DFT results

| Compound | Symmetry | Functional | Remark | Result |
|---|---|---|---|---|
| NdAuO3 | Pbcm | r²SCAN | 4f levels left out | energy above the ground-state hull 0.0 meV atom⁻¹; theoretical density 8.91 g/cc; formation energy E_f calculated with spin–orbit coupling (SOC) -2.039 eV per atom |
| RbCeBeSe3 | P21/m | r2SCAN+rVV10 | - | energy above the ground-state hull 82 meV atom⁻¹; cohesive energy per atom 4.44 eV per atom; theoretical density 4.34 g/cc |